Calculated properties

- BeIn2At4 [Fd-3m, no. 227]: r2SCAN+rVV10 magnetization M 0.0 μ_B/atom
- B2NP [Cm]: PBE+D3(BJ) cell volume per atom 10 A^3/atom
- Pt5CdP [P4/mmm]: phonons alone in r2SCAN, at 300 K electron mean free path λ at room temperature (r2SCAN) 12.8 nm
- KMgP [P4/nmm, no. 129]: HSE06 calculated Eg^dir 2.65 eV
- InOCl [Pmmn, no. 59]: rev-vdW-DF2 exfoliation energy (E_exf) 11.7 meV/Å^2, EA of the isolated monolayer 5.24 eV
- LaPd2Pb [P4/mmm, no. 123]: PET-OMAD-S (machine-learned potential) ΘD (elastic) 139.7 K
- Na3LaH2O2 [R-3m, no. 166]: r²SCAN cell volume per atom 16 A^3/atom
- InAl3Sb4 [Amm2, no. 38]: PBEsol lowest q = 0 optical phonon frequency ν_opt (minus sign if imaginary) 33.21 cm⁻¹